{"formula": "NaLi3B2F10", "sg": "C2/m", "xc": "DFT-r2SCAN", "electron effective mass [m_e]": 0.68}